When MgMo2O2(PO4)2 in P1 is calculated with r²SCAN+U, the energy above hull is 38 meV/atom and the density is 3.87 g/cm³.
We ran r²SCAN+U on Fe6OF11 in P1 and found that its energy above hull is 22 meV/atom and its density is 4.30 g/cm³.
We ran r²SCAN+rVV10 on tetragonal Cs2I5PaS in I4mm and found that its energy above hull is 12 meV/atom, its cohesive energy is 3.58 eV/atom, its density is 4.94 g/cm³ and its formation energy with spin-orbit coupling is -1.500 eV/atom.
When rhombohedral Li3PuSe8Y3 in R-3m is calculated with r²SCAN+rVV10, the energy above hull is 40 meV/atom, the cohesive energy is 4.74 eV/atom, the density is 5.27 g/cm³ and the formation energy with spin-orbit coupling is -1.857 eV/atom.
We ran r²SCAN on orthorhombic AcMg2N4Nb in Pmn21 and found that its energy above hull is 2 meV/atom, its cohesive energy is 5.32 eV/atom, its density is 5.71 g/cm³ and its formation energy with spin-orbit coupling is -1.252 eV/atom.
When tetragonal BBaCuGdO5 in P4bm is calculated with r²SCAN, the energy above hull is 0.0 meV/atom, the cohesive energy is 6.09 eV/atom and the density is 6.70 g/cm³.
When Sr2MnHfO6 in C2/m is calculated with r²SCAN+U, the energy above hull is 0.0 meV/atom, the density is 6.83 g/cm³ and the formation energy with spin-orbit coupling is -3.147 eV/atom.
When monoclinic F6FrK5 in C2/m is calculated with r²SCAN, the energy above hull is 28 meV/atom, the density is 3.58 g/cm³ and the formation energy with spin-orbit coupling is -2.874 eV/atom.
We ran r²SCAN on orthorhombic perovskite CdF3K and found that its energy above hull is 0.0 meV/atom, its cohesive energy is 3.62 eV/atom and its density is 4.28 g/cm³.
We ran r²SCAN+U on monoclinic Cl2CoF4K2 in C2/m and found that its energy above hull is 129 meV/atom and its density is 2.84 g/cm³.
When monoclinic BiNa3Pu2S6 in C2/m is calculated with r²SCAN, the energy above hull is 0.0 meV/atom, the cohesive energy is 4.07 eV/atom, the density is 5.55 g/cm³ and the formation energy with spin-orbit coupling is -1.544 eV/atom.
When trigonal Cl6NaPuV in P-31c is calculated with r²SCAN+U+rVV10, the energy above hull is 38 meV/atom, the density is 3.84 g/cm³ and the formation energy with spin-orbit coupling is -2.036 eV/atom.
We ran r²SCAN+U+rVV10 on triclinic Cl8Cu2KMo in P-1 and found that its energy above hull is 88 meV/atom and its density is 3.05 g/cm³.
We ran r²SCAN+rVV10 on orthorhombic CaGaSb in Pnma and found that its energy above hull is 124 meV/atom, its cohesive energy is 3.35 eV/atom, its density is 4.63 g/cm³ and its formation energy with spin-orbit coupling is -0.666 eV/atom.
We ran r²SCAN+rVV10 on monoclinic C12H16O3S in P21 and found that its energy above hull is 191 meV/atom, its cohesive energy is 4.63 eV/atom and its density is 1.43 g/cm³.
When C24H28EuLiN8S4 in C2 is calculated with r²SCAN+rVV10, the energy above hull is 172 meV/atom, the cohesive energy is 4.78 eV/atom and the density is 1.67 g/cm³.
We ran r²SCAN on rhombohedral KO3Sb in R-3 and found that its energy above hull is 6 meV/atom, its cohesive energy is 4.16 eV/atom, its density is 4.50 g/cm³ and its formation energy with spin-orbit coupling is -1.773 eV/atom.
We ran r²SCAN+rVV10 on monoclinic IPo in C2/m and found that its energy above hull is 12 meV/atom, its cohesive energy is 2.10 eV/atom, its density is 6.80 g/cm³ and its formation energy with spin-orbit coupling is -0.126 eV/atom.
When triclinic C14H28Eu2N4O24 in P-1 is calculated with r²SCAN+rVV10, the energy above hull is 112 meV/atom, the cohesive energy is 4.69 eV/atom and the density is 2.32 g/cm³.
We ran r²SCAN+rVV10 on CdSn2F6·6H2O in P-1 and found that its energy above hull is 0.0 meV/atom, its cohesive energy is 3.71 eV/atom, its density is 3.19 g/cm³ and its formation energy with spin-orbit coupling is -1.532 eV/atom.
We ran r²SCAN+rVV10 on orthorhombic Cl5PSr4 in Immm and found that its energy above hull is 28 meV/atom, its cohesive energy is 4.32 eV/atom and its density is 3.11 g/cm³.
When KAg2AcI6 in R-3 is calculated with r²SCAN+rVV10, the energy above hull is 100 meV/atom, the cohesive energy is 3.07 eV/atom, the density is 4.70 g/cm³ and the formation energy with spin-orbit coupling is -1.069 eV/atom.
We ran r²SCAN+rVV10 on tetragonal CaSn4Te5 in I4/mmm and found that its energy above hull is 10 meV/atom, its cohesive energy is 3.46 eV/atom, its density is 6.00 g/cm³ and its formation energy with spin-orbit coupling is -0.589 eV/atom.
In the lab, LiO3Ta (3m, R3c) shows a density of 7.45 g/cm³ (single crystal). In the lab, LiO3Ta (hexagonal, R3c) shows a formation enthalpy of -1419.2 kJ/mol, or -2.9418 eV/atom (298 K). When orthorhombic LiO3Ta in Pnma is calculated with r²SCAN, the energy above hull is 111 meV/atom, the cohesive energy is 6.45 eV/atom, the density is 7.72 g/cm³ and the formation energy with spin-orbit coupling is -2.831 eV/atom.